DFT results

rhombohedral Cs3Cr2I9 in R-3c
functional: r2SCAN+U+rVV10
conduction-band effective mass parallel to the ab plane: 11 mₑ
electron effective mass along [001]: 7.5 mₑ

trigonal KCaPrCl6 in P-31c
functional: r2SCAN+rVV10
conduction-band effective mass parallel to the ab plane: 3.1 mₑ
electron effective mass along [001]: 8.5 mₑ

rhombohedral FrCrTe2 in R3m
functional: r2SCAN+rVV10
conduction-band effective mass parallel to the ab plane: 0.78 mₑ
electron effective mass along [001]: 42 mₑ

PtGaTaO6 in P42nm
functional: r²SCAN
conduction-band effective mass parallel to the ab plane: 0.52 mₑ
electron effective mass along [001]: 1.1 mₑ

triclinic Ni2P2Se3S3 in P1
functional: r2SCAN+rVV10
effective mass of conduction electrons along a direction inclined 14° to the reciprocal lattice vector a*: 2.1 mₑ
effective mass of electrons at an angle of 21° to the crystallographic b axis: 2.4 mₑ
effective mass of electrons at an angle of 11° to the crystallographic c axis: 8.4 mₑ

monoclinic Na2MgSnSe4 in C2
functional: r2SCAN+rVV10
electron m* at 12° relative to the a–b plane normal: 0.37 mₑ
electron effective mass along the b axis: 0.49 mₑ
m_e* (12° from [100]): 0.51 mₑ

CsLiOsCl6 in P312
functional: r2SCAN+rVV10
conduction-band effective mass parallel to the ab plane: 6.0 mₑ
electron effective mass along [001]: 9.9 mₑ

C8H16CaO9P2 in C2/c
functional: r2SCAN+rVV10
electron effective mass along [001]: 1.0 mₑ
electron effective mass along the b axis: 1.9 mₑ